Simulation summary

Formula  Space group  Case  Method  Remark  Result
GaSc2C  #194  -  r2SCAN meta-GGA  -  calculated density 4.13 g cm⁻³; energy above the lowest-energy combination of other phases 70 meV atom⁻¹; cohesive energy per atom 5.25 eV atom⁻¹; D(EF) 0.56 per eV per atom
tetradymite (Bi2Te2S)  R-3m  at 300 K  r2SCAN+rVV10  -  phononic part of the thermal conductivity 2.1 W m-1 K-1; lattice thermal conductivity without isotope scattering 2.1 W m-1 K-1; κL at 100 nm grain size 1.4 W m-1 K-1; phonon thermal diffusivity 1.6 mm²/s; isochoric volumetric heat capacity 1.27 MJ/(m³ K); Cv-weighted anharmonic phonon linewidth as % of frequency 2.8
(100)-oriented InPd7Ge2 surface  #139  8.0 Å thin film  HSE06 hybrid DFT  doubtful: it includes the strain energy of another functional's geometry  surface energy γ 1.23 J m⁻²
GaCuC4N4  #215  -  MS1  -  mean atomic volume 19.8 Å³/atom
FeI3Cl4  #44  -  r2SCAN+U+rVV10  -  mean Fe Bader volume 11.2 Å3; mean I Bader volume 43.4 Å3; mean Cl Bader volume 35.5 Å3
AlHfSc6  #123  -  r2SCAN meta-GGA  -  avg. Bader charge (Sc) 0.90 e; avg. Bader charge (Hf) -2.75 e; avg. Bader charge (Al) -2.18 e
Cu2LiKCl4  #23  -  r2SCAN+rVV10  -  C44 6.3 GPa; C55 8.2 GPa; C66 13.0 GPa
Zn6Zr5Y  #71  -  r2SCAN meta-GGA  -  wavelength at the reflectance minimum 700 nm; dip reflectivity R_dip 52 %
Cd2Zn2S3Se  R3m  -  HISS  -  electron band mass 0.18 m0
rhombohedral NiF3  #167  -  DFT (PBEsol)  -  mean atomic volume 10.7 Å³/atom
SnPd4Sr2Sb3  #115  -  r2SCAN meta-GGA  -  DOS at the Fermi level 0.47 per eV per atom
GaSrGe  #156  -  r2SCAN meta-GGA  -  intraband plasma frequency 3.94 eV; √⟨v_F²⟩ 6.24 ×10⁵ m/s; electrical resistivity times electron MFP 20.4 ×10⁻¹⁶ Ω m²; smallest principal plasma frequency 3.78 eV; ωp,max 4.03 eV; ρλ product along the best axis 19.5 ×10⁻¹⁶ Ω m²
SnRb2O2  #19  -  r2SCAN meta-GGA  -  C11 47.6 GPa; C12 11.2 GPa; C13 5.0 GPa; C22 42.0 GPa; C23 8.9 GPa; C33 37.7 GPa
Cu2In2SiS6  Cc  -  r2SCAN meta-GGA  -  bulk/shear modulus ratio 1.71; longitudinal sound velocity vL 4.52 km s⁻¹; shear-wave speed cs 2.59 km s⁻¹; vm 2.88 km s⁻¹; θD 311 K; minimum lattice contribution to the thermal conductivity 0.71 W m-1 K-1
Mg3Si4B6F40  #147  -  r2SCAN meta-GGA  -  computed bandgap 8.94 eV
Sr3BaO4  #221  (001) plane strained biaxially by -2%  mBJ  -  computed bandgap 3.93 eV
rock-salt MgS  -  at T = 600 K  r2SCAN meta-GGA  -  phonon frequency below which 50% of the heat is carried 137 cm^-1; phonon frequency below which 90% of the heat is carried 250 cm^-1
BiCaBa2O6  #225  -  r2SCAN meta-GGA  -  site-projected magnetic moment of O 0.17 Bohr magnetons
PbSn2Ca3Te6  #12  -  DFT (PBEsol)  -  longitudinal sound velocity vl (polycrystalline) 3.629 km s⁻¹; speed of sound (shear waves, polycrystal) 2.056 km s⁻¹; Debye temperature (elastic) 215.1 K
Al4Cu4Pd4Ti2ZrHf  #121  -  SCAN+rVV10  -  mean atomic volume 14.6 Å³/atom
Ca2GaMoO6  P21/c  -  r2SCAN+U  -  Ga 4s PDOS per atom integrated over occupied states 0.5; centre of gravity of the occupied Ga 4s states with respect to the top of the valence band -7.60 eV; Ga 4p PDOS per atom integrated over occupied states 0.7; centre of gravity of the occupied Ga 4p states with respect to the top of the valence band -5.42 eV; Mo 4d PDOS per atom integrated over occupied states 3.5; centre of gravity of the occupied Mo 4d states with respect to the top of the valence band -4.96 eV
GeTa2O6  #9  -  r2SCAN meta-GGA  -  specific heat c at T = 300 K 0.326 kJ/(kg K)
Ti4Ni2Pt3  C2/m  -  r2SCAN meta-GGA  -  intraband plasma frequency 2.69 eV; √⟨v_F²⟩ 2.27 ×10⁵ m/s; electrical resistivity times electron MFP 17.6 ×10⁻¹⁶ Ω m²; smallest principal plasma frequency 2.27 eV; ωp,max 3.06 eV; ρλ product along the best axis 15.2 ×10⁻¹⁶ Ω m²
NiV2Ti  #99  -  r2SCAN meta-GGA  -  dNN(V–V) 2.54 Å; dNN(Ti–Ni) 2.59 Å; dNN(V–Ni) 2.59 Å